{"formula": "orthorhombic nickel silver copper germanide (NiAgCu12Ge2)", "sg": "Imm2", "case": "under biaxial strain of -1.2% in the (001) plane", "xc": "r2SCAN meta-GGA", "cell parameter a [angstrom]": 5.112, "b lattice parameter [angstrom]": 8.339, "lattice constant c [angstrom]": 9.044, "volumetric mass density [g/cc]": 9.255, "mean NN distance [angstrom]": 2.507, "min. Cu–1NN distance [angstrom]": 2.477}